First-principles data

Compound  Symmetry  Functional  Result
triclinic zirconium indium nitride Zr3InN  #2  DFT (r2SCAN)  EFG Vzz (In) -13.7 ×10²¹ V/m²; asymmetry parameter η of the In EFG tensor 0.85; magnitude of CQ(In) 256 MHz; highest nuclear quadrupole resonance frequency of indium 40.1 MHz; EFG Vzz (N) 0.40 ×10²¹ V/m²; asymmetry parameter η of the N EFG tensor 0.47
Cs2NaInH6  Fm-3m  DFT (r2SCAN)  EFG Vzz (Cs) 0.00 ×10²¹ V/m²; EFG Vzz (Na) 0.00 ×10²¹ V/m²; EFG Vzz (In) 0.00 ×10²¹ V/m²; EFG Vzz (H) 0.40 ×10²¹ V/m²; asymmetry parameter η of the H EFG tensor 0.00; magnitude of CQ(H) 0.028 MHz
monoclinic calcium ruthenium gallium carbide Ca2Ru2Ga2C  #12  DFT (r2SCAN)  EFG Vzz (Ca) -0.68 ×10²¹ V/m²; asymmetry parameter η of the Ca EFG tensor 0.30; magnitude of CQ(Ca) 0.667 MHz; highest nuclear quadrupole resonance frequency of calcium 0.142 MHz; EFG Vzz (Ru) 5.94 ×10²¹ V/m²; asymmetry parameter η of the Ru EFG tensor 0.63
monoclinic CsMgBiPo3  #11  r²SCAN+rVV10  EFG Vzz (Cs) -3.09 ×10²¹ V/m²; asymmetry parameter η of the Cs EFG tensor 0.45; magnitude of CQ(Cs) 0.256 MHz; highest nuclear quadrupole resonance frequency of cesium 0.054 MHz; EFG Vzz (Mg) -0.44 ×10²¹ V/m²; asymmetry parameter η of the Mg EFG tensor 0.48
Cs2TiBr4  I4/mmm  r²SCAN+U+rVV10  EFG Vzz (Cs) -0.83 ×10²¹ V/m²; asymmetry parameter η of the Cs EFG tensor 0.32; magnitude of CQ(Cs) 0.069 MHz; highest nuclear quadrupole resonance frequency of cesium 0.015 MHz; EFG Vzz (Ti) 3.83 ×10²¹ V/m²; asymmetry parameter η of the Ti EFG tensor 0.69
orthorhombic strontium lanthanum copper oxide Sr3LaCu2O8  #38  DFT (r2SCAN)  EFG Vzz (La) -8.01 ×10²¹ V/m²; asymmetry parameter η of the La EFG tensor 0.07; magnitude of CQ(La) 39.9 MHz; highest nuclear quadrupole resonance frequency of lanthanum 8.54 MHz
orthorhombic CsCaP3O9  #62  DFT (r2SCAN)  EFG Vzz (Cs) -5.66 ×10²¹ V/m²; asymmetry parameter η of the Cs EFG tensor 0.91; magnitude of CQ(Cs) 0.469 MHz; highest nuclear quadrupole resonance frequency of cesium 0.092 MHz; EFG Vzz (Ca) -0.37 ×10²¹ V/m²; asymmetry parameter η of the Ca EFG tensor 0.12
orthorhombic Hf2TiNiIr2Al3  #38  DFT (r2SCAN)  EFG Vzz (Ti) 3.73 ×10²¹ V/m²; asymmetry parameter η of the Ti EFG tensor 0.26
TiP2S8  P-4n2  r²SCAN+rVV10  EFG Vzz (Ti) -3.14 ×10²¹ V/m²; asymmetry parameter η of the Ti EFG tensor 0.24; magnitude of CQ(Ti) 18.7 MHz; highest nuclear quadrupole resonance frequency of titanium 3.99 MHz; EFG Vzz (P) -4.08 ×10²¹ V/m²; asymmetry parameter η of the P EFG tensor 0.63
monoclinic potassium calcium uranium telluride K3Ca2UTe6  #12  r²SCAN+rVV10  EFG Vzz (Ca) 0.27 ×10²¹ V/m²; asymmetry parameter η of the Ca EFG tensor 0.28; magnitude of CQ(Ca) 0.264 MHz; highest nuclear quadrupole resonance frequency of calcium 0.056 MHz
Sr2IrN  P4/mmm  r²SCAN+rVV10  EFG Vzz (Sr) -13.0 ×10²¹ V/m²; asymmetry parameter η of the Sr EFG tensor 0.65; magnitude of CQ(Sr) 95.8 MHz; highest nuclear quadrupole resonance frequency of strontium 15.4 MHz; EFG Vzz (N) -3.94 ×10²¹ V/m²; asymmetry parameter η of the N EFG tensor 0.00
monoclinic yttrium scandium tungsten nitride YScW2N6  #15  DFT (r2SCAN)  EFG Vzz (Y) -6.50 ×10²¹ V/m²; asymmetry parameter η of the Y EFG tensor 0.80; EFG Vzz (Sc) 2.30 ×10²¹ V/m²; asymmetry parameter η of the Sc EFG tensor 0.17; magnitude of CQ(Sc) 12.2 MHz; highest nuclear quadrupole resonance frequency of scandium 2.61 MHz